DFT results

CrP4 (space group C2/c) / HSE06 / formation energy: -0.28 eV atom⁻¹
tetragonal Al₅Co₂Hf (space group I4/mmm) / N12 / formation energy: -0.54 eV atom⁻¹